DFT results

Calculations on Nb5BGe3 (P63/mcm, hexagonal) with DFT-HSE06 yield a density of states within about 0.4 eV of the Fermi energy of 0.388 states/eV per atom.
With DFT-HSE06, we obtain for Mn5Pt4Au (P4/mmm, tetragonal) (spins antiparallel between neighbouring (110) planes) a density of states within about 0.4 eV of the Fermi energy of 0.230 states/eV per atom and a maximum atom-resolved spin moment of 4.433 μ_B.
Calculations on Zr3RuZn2 (I4/mmm, tetragonal) (I4/mmm site ordering, fraction of unlike pairs = 67%) with DFT-HSE06 yield a density of states within about 0.4 eV of the Fermi energy of 0.387 states/eV per atom.
Calculations on TiIrRhZn (F-43m, cubic) with DFT (LDA) (remark: doubtful: the average over energy may be far from the value at the Fermi level itself, and can even change the other way) yield a density of states within about 0.4 eV of the Fermi energy of 0.276 states/eV per atom.
Calculations on Ti2MoZr6N3 (C2/m) with DFT (LDA) yield a density of states within about 0.4 eV of the Fermi energy of 0.771 states/eV per atom.
With DFT-r2SCAN, we obtain for Ag4Cu4PO5 (P2/c) (middle pair) (remark: doubtful: the cells may be in different spin or electronic states, so their differences needn't come from the stated change) a density of states within about 0.4 eV of the Fermi energy of 0.293 states/eV per atom and a defect–defect interaction energy (negative if attractive) of -0.015 eV.
With HSE06+D3(BJ), we obtain for Sn substituting for Ta in 2H-TaSe2 (P63/mmc) (1 in 8) (remark: doubtful: the cell's symmetry or starting geometry may have kept it from a lower structure) a density of states within about 0.4 eV of the Fermi energy of 0.418 states/eV per atom.
With TASK, we obtain for YZn2Al2 (P4/nmm, tetragonal) a density of states within about 0.4 eV of the Fermi energy of 0.230 states/eV per atom.
Calculations on tellurium substituting for antimony in BaZn2Sb2 (I4/mmm, tetragonal) (1 of 10 replaced) with HISS yield a density of states within about 0.4 eV of the Fermi energy of 0.133 states/eV per atom.
Calculations on L10 CrPt with DFT-r2SCAN yield a density of states within about 0.4 eV of the Fermi energy of 1.107 states/eV per atom, an ω_max(Γ) of the simulation cell of 261.4 1/cm and a maximum atom-resolved spin moment of 2.970 μ_B. Measurements on CrPt (CuAu (L1_0) type, P4/mmm) find an ordered moment of 2.24 μB (for Cr, 298 K, neutron diffraction).
With DFT-PBEsol, we obtain for rutile tungsten dioxide (P42/mnm, tetragonal) a density of states within about 0.4 eV of the Fermi energy of 0.280 states/eV per atom.
With TM, we obtain for Co10CuPd (P-6m2) a density of states within about 0.4 eV of the Fermi energy of 0.864 states/eV per atom, a degree of spin polarisation around EF of -61.89 % and a maximum atom-resolved spin moment of 1.769 μ_B.